La2RhBi4 (space group P-4m2)
functional: r2SCAN+rVV10
resistivity times mean free path along worst axis: 136 ×10⁻¹⁶ Ω m²

YScNb2Ge2 (yttrium scandium niobium germanide) (space group P4mm, #99)
functional: DFT (r2SCAN)
resistivity times mean free path along worst axis: 38.7 ×10⁻¹⁶ Ω m²
spin polarisation of current: 22 %

Ta2NbC3 (space group Immm)
functional: DFT (r2SCAN)
resistivity times mean free path along worst axis: 9.31 ×10⁻¹⁶ Ω m²

Ag6NiCl12 (silver nickel chloride) (space group R-3, #148)
functional: r2SCAN+U+rVV10
resistivity times mean free path along worst axis: 183 ×10⁻¹⁶ Ω m²
spin polarisation of current: 7 %